First-principles data

At the mBEEF level, SnSb2O6 (space group C2/c) shows a cell volume V (36 atoms) of 465.1 Å³.
At the DFT-r2SCAN level, rock-salt AgCl (space group Fm-3m) shows a cell volume V of 170.2 Å³ and a number of atoms in the cell of 8.
At the DFT-r2SCAN level, tantalum molybdenum carbide (TaMoC2) (space group P-6) shows a cell volume V (12 atoms) of 138.2 Å³.
According to DFT (LDA), B2NAs (space group P-6m2) has a cell volume V (4 atoms) of 51.24 Å³.
According to DFT-r2SCAN, plutonium ruthenium boride (PuRuB4) (space group Pbam) has a cell volume V (24 atoms) of 246.2 Å³.
According to r²SCAN+rVV10, Cs3GeCl6 (space group P21/c) has a cell volume V of 694.2 Å³ and a number of formula units Z of 2.
According to PET-OMat-S (machine-learned potential), La (space group Im-3m) has a cell volume V (2 atoms) of 77.06 Å³.
At the MACE-MPA-0 (machine-learned potential) level, Ni2AlAs (space group Pmc21) shows a cell volume V (Z = 2) of 109.3 Å³.
According to DFT-r2SCAN, Pa3B2C4 (space group Immm) has a cell volume V (18 atoms) of 231.7 Å³.
At the r²SCAN+D3(BJ) level, Hf4ZrS6Se4 (space group P3m1) shows a cell volume V (15 atoms) of 353.2 Å³.
At the r²SCAN+U level, In3MoBr5 (space group C2/m) shows a cell volume V of 1282 Å³ and a number of formula units Z of 4.
According to PET-OMat-S (machine-learned potential), MgCd2SSe2 (space group P3m1) has a cell volume V (6 atoms) of 130.9 Å³ and a volume per atom of 21.82 Å³.
According to DFT-r2SCAN, sodium silver iodide (Na2AgI4) (space group P-1) has a cell volume V (Z = 2) of 484.8 Å³.
At the r²SCAN+rVV10 level, Sc6AsSe5 (space group C2/m) shows a cell volume V (Z = 2) of 485.8 Å³.
At the DFT-r2SCAN level, Li5SiN3 (space group Imm2) shows a cell volume V (Z = 2) of 151.4 Å³ and a volume per atom of 8.410 Å³.
According to r²SCAN+U+rVV10, vanadium technetium fluoride (VTcF6) (space group R-3) has a cell volume V (hexagonal axes) of 304.1 Å³ and a number of formula units Z of 3.
At the DFT-PBE level, zirconium titanium nitride (Zr3TiN4) (space group P4/mmm) shows a cell volume V of 92.73 Å³ and a number of formula units Z of 1.
According to SevenNet-l3i5 (machine-learned potential), Zr4Ag4Al3Ga (space group Imm2) has a cell volume V (24 atoms) of 446.3 Å³.
At the DFT-PBEsol level, ZnHgIn8Sb8Se2 (space group Cm) shows a cell volume V of 1321 Å³ and a number of formula units Z of 2.
At the r²SCAN+rVV10 level, LaYS2F2 (space group P63mc) shows a cell volume V of 255.1 Å³ and a number of atoms in the cell of 12.
At the PET-MAD-S 1.6 (machine-learned potential) level, K5HBr4 (space group R-3m) shows a cell volume V (hexagonal axes, Z = 3) of 1008 Å³.
According to DFT-r2SCAN, CaSn2Pb2S5 (space group Imm2) has a cell volume V of 506.4 Å³ and a number of formula units Z of 2.
At the PET-OMat-S (machine-learned potential) level, tantalum niobium carbide (TaNbC) (space group P2/m) shows a cell volume V of 84.77 Å³ and a number of formula units Z of 2.
At the r²SCAN+U level, manganese uranium titanium oxide (MnUTiO6) (space group P312) shows a cell volume V of 106.9 Å³, a number of formula units Z of 1 and a volume per atom of 11.88 Å³.